DFT results

crystal & symmetry & case & method & average volume per atom [Å³/atom] \\
\hline
Pt$_6$CoFe$_2$Hf$_3$ & C2/m, no. 12 & - & r2SCAN & 15.3 \\
Ge$_3$Sc$_2$Se$_3$Te$_3$ & R3m, no. 160 & under biaxial strain of +2.4% in the (0001) plane & rev-vdW-DF2 & 26.9 \\